crystal; symmetry; method; result
Sn3SeS3; P21/m; r2SCAN+rVV10; "arithmetic mean of the phonon frequencies 152 1/cm; ΘD from the first moment of the phonon DOS 292 K; largest frequency gap in the phonon band structure 0 1/cm; zero-point vibrational energy (ZPVE) 28.3 meV per atom; cv at 298 K 0.310 J/(g K)"
SrLa3V4O16; P-4m2; r²SCAN; "Sr phonon band center 141 1/cm; La phonon band center 123 1/cm; V phonon band center 388 1/cm; O phonon band center 393 1/cm"
monoclinic VO(AsO4); P21/c, #14; r2SCAN+rVV10; "V phonon band center 356 1/cm; As phonon band center 321 1/cm; O phonon band center 478 1/cm"
monoclinic InTeI; P21/c, #14; r2SCAN+rVV10; "In phonon band center 116 1/cm; Te phonon band center 106 1/cm; I phonon band center 66 1/cm"
monoclinic La3BiO3; C2/m, #12; r²SCAN; "La phonon band center 122 1/cm; Bi phonon band center 73 1/cm; O phonon band center 313 1/cm"
orthorhombic Ba2AlSbSe5; Cmc21, #36; r2SCAN+rVV10; "Ba phonon band center 86 1/cm; Al phonon band center 292 1/cm; Sb phonon band center 100 1/cm; Se phonon band center 124 1/cm"
hexagonal SrSO4; P6422, #181; r²SCAN; "Sr phonon band center 137 1/cm; S phonon band center 688 1/cm; O phonon band center 501 1/cm"
CsNa3Li12Ge4O16; I4/m; r²SCAN; "Cs phonon band center 89 1/cm; Na phonon band center 145 1/cm; Li phonon band center 416 1/cm; Ge phonon band center 297 1/cm; O phonon band center 421 1/cm"
gillespite-type SrCrSi4O10; -; r2SCAN+U; "Sr phonon band center 130 1/cm; Cr phonon band center 249 1/cm; Si phonon band center 605 1/cm; O phonon band center 511 1/cm"
nabimusaite (KCa12Si4O18(SO4)2F); -; r²SCAN; "K phonon band center 94 1/cm; Ca phonon band center 229 1/cm; Si phonon band center 586 1/cm; S phonon band center 682 1/cm; O phonon band center 464 1/cm; F phonon band center 330 1/cm"
trigonal Al2Se3; P3m1, #156; r2SCAN+rVV10; "Al phonon band center 285 1/cm; Se phonon band center 151 1/cm"
Ag2MgGeO4; I-4; r²SCAN; "Ag phonon band center 69 1/cm; Mg phonon band center 356 1/cm; Ge phonon band center 287 1/cm; O phonon band center 442 1/cm"
trigonal BaGa2H2; P-3m1, #164; r²SCAN; "arithmetic mean of the phonon frequencies 476 1/cm; ΘD from the first moment of the phonon DOS 913 K; largest frequency gap in the phonon band structure 509 1/cm; zero-point vibrational energy (ZPVE) 88.5 meV per atom; cv at 298 K 0.303 J/(g K)"
tetragonal BaSrCu2Se2F2; P4mm, #99; r²SCAN; "Ba phonon band center 105 1/cm; Sr phonon band center 126 1/cm; Cu phonon band center 82 1/cm; Se phonon band center 136 1/cm; F phonon band center 244 1/cm"
tetragonal SrAlGeF; P4/nmm, #129; r²SCAN; "arithmetic mean of the phonon frequencies 196 1/cm; ΘD from the first moment of the phonon DOS 376 K; largest frequency gap in the phonon band structure 17 1/cm; zero-point vibrational energy (ZPVE) 36.4 meV per atom; cv at 298 K 0.444 J/(g K)"
trigonal Mg3Nb6O11; P-3m1, #164; r²SCAN; "Mg phonon band center 334 1/cm; Nb phonon band center 252 1/cm; O phonon band center 445 1/cm"
orthorhombic EuSn; Cmcm, #63; r²SCAN; "Eu phonon band center 77 1/cm; Sn phonon band center 101 1/cm"
hexagonal MoRu3; P63/mmc, #194; r²SCAN; "Mo phonon band center 168 1/cm; Ru phonon band center 183 1/cm"
Li4Ca2MgSi2N6; C2/m; r²SCAN; "Li phonon band center 431 1/cm; Ca phonon band center 245 1/cm; Mg phonon band center 277 1/cm; Si phonon band center 512 1/cm; N phonon band center 522 1/cm"
chalcopyrite ZnSiP2; I-42d; r²SCAN; "Zn phonon band center 156 1/cm; Si phonon band center 359 1/cm; P phonon band center 320 1/cm"
monoclinic GeAs; -; r2SCAN+rVV10; "Ge phonon band center 191 1/cm; As phonon band center 167 1/cm"
CsCl-type FeSi; -; r²SCAN; "Fe phonon band center 278 1/cm; Si phonon band center 348 1/cm"
Rb2MnF4; I4/mmm; r2SCAN+U; "Rb phonon band center 85 1/cm; Mn phonon band center 213 1/cm; F phonon band center 217 1/cm"
ZnMnSn2O6; R3; r2SCAN+U; "Zn phonon band center 158 1/cm; Mn phonon band center 191 1/cm; Sn phonon band center 210 1/cm; O phonon band center 440 1/cm"